WC predicts that orthorhombic Cd3 Mg1 Te4 (Amm2) has a unit cell volume of 548.3 Å³ and a number of atoms in the cell of 16.
HSE06+D3(BJ) predicts that trigonal Hf1 Se3 Sn1 Te1 (P3m1) has a unit cell volume of 151.6 Å³, a number of atoms in the cell of 6 and a volume per atom of 25.26 Å³.
HISS+SOC gives Ga5P4Sb (R3m) a conventional cell volume (hexagonal axes) of 645.6 Å³, a number of atoms in the cell of 30 and a volume per atom of 21.52 Å³.
HSE06 hybrid DFT predicts that Zr2WN4 (P-1) has a volume of the unit cell (Z = 4) of 346.9 Å³.
HSEsol gives Au4In4Sn3Bi (Pm) a cell volume V (12 atoms) of 291.2 Å³.
GGA-PBE predicts that D-type Er₂S₃ has a volume of the conventional unit cell (Z = 6) of 700.8 Å³ and a volume per atom of 23.36 Å³.
GGA-PBEsol gives tetragonal Cu1 Pd2 V1 (P4/mmm) a unit cell volume (Z = 1) of 53.31 Å³.
r²SCAN+rVV10 gives tetragonal Au1 S2 Tl1 (P4bm) a conventional cell volume of 194.1 Å³ and a number of formula units Z of 2.
GGA-PBEsol gives tetragonal Cu1 In1 Sn1 (P4₂/mmc) a conventional cell volume (Z = 2) of 126.3 Å³.
LAK predicts that LaIrSiO (P4/nmm) has a cell volume V (Z = 2) of 134.9 Å³.
GFN1-xTB (tight binding) predicts that SnGe (Pmma) has a unit cell volume of 113.2 Å³ and a number of formula units Z of 2.
rMS-RPBEl predicts that tetragonal Ge2 Ni1 Ru1 Sr1 (I-4m2) has a unit cell volume of 186.2 Å³ and a number of atoms in the cell of 10.